Computed values

Al4ScN5 (Immm) was studied in r2SCAN meta-GGA, where its mean electron effective mass equals 0.53 m_e.
BaLi3NaB6O12 (01-12) (R-3) (O-terminated, with B beneath) was studied in r2SCAN meta-GGA, where its surface energy equals 0.82 J/m2.
Within r2SCAN meta-GGA, Ga2Ca3P4 (C2/c) is found to have a rms displacement at 298 K (P, a) of 0.087 Å, a rms displacement at 298 K (P, b) of 0.082 Å and a rms displacement at 298 K (P, c) of 0.100 Å.
Within r2SCAN meta-GGA, BeZnSe2 (Pmn21) is found to have a largest Pockels coefficient of 1.16 pm/V, a largest n3r of 17.2 pm/V and a largest n3r over the permittivity along the field of 2.00 pm/V.
Holes in AgPSe (Pnma) was studied in HSE06+SOC, where its highest power factor over relaxation time (300 K) equals 4.4 ×10¹⁰ W/(m K² s), its highest power factor over relaxation time (600 K) equals 11 ×10¹⁰ W/(m K² s) and its highest power factor over relaxation time (900 K) equals 18 ×10¹⁰ W/(m K² s).
Within r2SCAN+U, NiPbRb2F6 (Fm-3m) is found to have a largest spin moment within a sphere of 1.74 μB.
silver bismuth selenide (P-3m1) was studied in r2SCAN+rVV10, where its mean Bader charge (Ag) equals 0.40 e, its mean Bader charge (Bi) equals 1.09 e and its mean Bader charge (Se) equals -0.74 e.
Within HSE06 hybrid DFT, a neutral As vacancy (site 8 of 8) in In3GaAl4As8 (Pm) (32-atom cell) is found to have a calculated gap between filled and empty levels of 0.000 eV.
Within r2SCAN meta-GGA, SnTi3N (Cmcm) is found to have a volume of 14.9 Å³/atom.
AlFe6Ge (Cmmm) was studied in r2SCAN meta-GGA, where its states at the Fermi level equals 0.40 per eV per atom.
Within r2SCAN+rVV10, cubic KCl(110) deposited on trigonal GeO2(10-11) is found to have a shortest distance across of 2.20 Å.
Within r2SCAN meta-GGA, Rh6Ni2Nb (C2/m) is found to have a quadrupole coupling size (Ni) of 3.60 MHz and a highest NQR line (Ni) of 1.91 MHz.
Within r2SCAN+rVV10, AgLiPo (F-43m) is found to have an electron density of states mass of 0.022 m_e, an effective density of conduction states at 300 K of 8.2e+16 per cm³, a distance to the next conduction band of 3.58 eV, a hole mass of 0.42 m_e, a hole density of states mass of 1.3 m_e and an effective density of valence states at 300 K of 3.7e+19 per cm³.
Within r2SCAN+rVV10, Zn(IO3)2·2H2O (P-1) is found to have an elastic constant (C45) of -2.6 GPa, an elastic constant (C46) of -3.8 GPa and an elastic constant (C56) of -4.7 GPa.
a fcc Au(111) contact to tetragonal Ba2PbO4(112), coincidence cell 3 was studied in r2SCAN+rVV10 with HSE06 band edges (remark: this method failed a lab check: a barrier's change between two metals on one substrate), where its electron barrier equals 0.493 eV and its hole barrier equals 1.92 eV.
BaFeAs2O8 (C2) was studied in r2SCAN+U (remark: has imaginary modes; without LO-TO splitting), where its highest zone-center phonon frequency equals 872 cm-1.
Al3Ru (P63/mmc) was studied in HSE06 hybrid DFT (remark: doubtful: it includes the strain energy of another functional's geometry), where its formation energy equals -0.67 eV/atom.
RhMnV2 (P4/mmm) was studied in r2SCAN meta-GGA, where its site moments (V) equals 1.69 μB, its site moments (Mn) equals -2.70 μB and its site moments (Rh) equals -0.04 μB.
CeFeSiN (P4/nmm) was studied in r2SCAN meta-GGA, where its states at the Fermi level equals 0.72 per eV per atom.
Within r2SCAN meta-GGA, Sr2ZnPtO6 (P21/c) is found to have an electrons per atom (filled shells, Zn 3d) of 9.9, a band centre from the Fermi level (filled shells, Zn 3d) of -4.90 eV, an electrons per atom (filled shells, Pt 5d) of 7.1, a band centre from the Fermi level (filled shells, Pt 5d) of -5.17 eV, an electrons per atom (filled shells, O 2p) of 5.1 and a band centre from the Fermi level (filled shells, O 2p) of -2.58 eV.
MnN2H4SO4 (Pccn) was studied in HSE06 hybrid DFT, where its calculated band gap equals 5.26 eV.
Within r2SCAN meta-GGA, GeSi (P-6m2) (at 600 K) is found to have a median free path (heat carriers) of 310 nm, a median speed (heat carriers) of 3.4 km/s and a median lifetime (heat carriers) of 83 ps.
Within r2SCAN meta-GGA, AgPd4Mn (Pmmm) is found to have a mean Bader basin volume (Mn) of 11.2 Å³, a mean Bader basin volume (Pd) of 16.3 Å³ and a mean Bader basin volume (Ag) of 15.3 Å³.
Within r2SCAN meta-GGA, Sr3Cu4Si4 (Immm) is found to have a states at the Fermi level per eV per atom of its element (Sr 4d) of 0.43, a states at the Fermi level per eV per atom of its element (Cu 3d) of 0.14 and a states at the Fermi level per eV per atom of its element (Si 3p) of 0.58.
CrAsSe3 (Pnma) (at 600 K) was studied in r2SCAN+rVV10, where its median speed (heat carriers along the best direction) equals 1.5 km/s and its median lifetime (heat carriers along the best direction) equals 3.5 ps.
Cs4GeSiS6 (Cm) was studied in r2SCAN+rVV10, where its bulk modulus equals 19 GPa.
Within r2SCAN meta-GGA, Sb substituting for Te in a sheet of ZrTeHI (1 in 9) is found to have a lattice constant a of 3.779 Å, a height between the outermost atoms of 4.216 Å, a mean distance from the doped site to its 6 nearest neighbours of 3.014 Å and a change in area per atom of -0.499 %.
Within r2SCAN+SOC, C14H10N2O (P-1) is found to have a r2SCAN gap with the coupling of 2.96 eV.
A C substitutional on O (C_O) in barium digermanate (Cmce) (site 8f at 0 0.17 0.4) was studied in HSE06 hybrid DFT, where its transition level above valence band (+4/+2) equals 2.30 eV and its transition level below conduction band (+4/+2) equals 1.61 eV.
P21/c As2Se3(010) on I-4 ZnIn2Te4(100) was studied in r2SCAN+rVV10, where its work of separation equals 0.16 J/m², its shortest distance across equals 3.42 Å and its interface dipole equals 0.05 eV.
CrMg30SrO32 (P4/mmm) was studied in r2SCAN+U, where its nearest neighbours (Cr–O) equals 1.96 Å, its nearest neighbours (Mg–O) equals 1.96 Å and its nearest neighbours (Sr–O) equals 2.28 Å.
Within r2SCAN with HSE06 band edges, the Ca/4H-SiC(000-1) metal-semiconductor junction (remark: this method failed its lab check) is found to have an electron barrier of 2.49 eV and a hole barrier of 0.64 eV.